Simulation summary

crystal & space group & theory & result \\
\hline
HgRuPBi & R3m & GGA-PBE & volume of the conventional unit cell (hexagonal axes, Z = 3) 267.4 Å³; volume per atom 22.28 Å³ \\
BiSb7 & R3m & GGA-PBE & volume of the conventional unit cell (hexagonal axes, Z = 3) 785.0 Å³ \\
ordered ZnSnAs0.5P1.5 & No. 5 & GGA-PBEsol & volume of the conventional unit cell 366.8 Å³; number of atoms in the cell 16 \\
Hf3TiAl2C2 & P3m1 & r²SCAN & volume of the conventional unit cell (8 atoms) 127.3 Å³; volume per atom 15.91 Å³ \\